Calculated properties

HfS4Sr2 (space group Pbam, orthorhombic), CB electrons; HSE06+SOC; thermopower S with 1e+18 carriers/cm³ at 900 K -648 μV/K; thermopower S with 1e+19 carriers/cm³ at 900 K -451 μV/K; thermopower S with 1e+20 carriers/cm³ at 900 K -259 μV/K; thermopower S with 1e+21 carriers/cm³ at 900 K -90 μV/K
AuHfNbTa (space group F-43m, cubic); PBEsol; V/N 18 Å^3/atom
CaRh2Sn (space group Fm-3m); r2SCAN; shear modulus μ 58 GPa; Young's modulus 153 GPa
Br2Cs3I3Na2 (space group I4/mmm, tetragonal); r2SCAN+SOC; valence-band spin-splitting energy 0.00 meV; k-linear spin-splitting coefficient of the valence band 0.00 eV Å; spin-splitting energy ΔE (CB) 0.00 meV; spin-splitting parameter α of the conduction band 0.00 eV Å
Al3AuY2 (space group Cm, monoclinic); r2SCAN; free-carrier plasma frequency 3.28 eV; √⟨v_F²⟩ 4.33 ×10⁵ m/s; product of resistivity and mean free path 21.7 ×10⁻¹⁶ Ω m²; min. plasma freq. 2.90 eV; highest plasma frequency ωp in any direction 3.66 eV; ρλ product along the best axis 17.0 ×10⁻¹⁶ Ω m²
IrLi2Mg (100) (space group P-43m, cubic), outermost layer Li3Mg, subsurface 2 Li; r2SCAN; vacuum work function 3.1 eV
Pb2CGe (space group R3m), -0.75% uniaxial strain along [0001]; WC; density of states N(E) averaged over approximately EF ± 0.2 eV 0.232 states/eV per atom; average band velocity magnitude at EF 5.591 10⁵ m/s
La3Mn2N3Si2 (space group I4/mmm, tetragonal); r2SCAN; shear modulus μ 70.7 GPa; Young's modulus 176 GPa; Poisson's coefficient ν 0.24; crystal density 6.22 g/cm3; bulk modulus B 113 GPa; universal anisotropy index A^U 0.47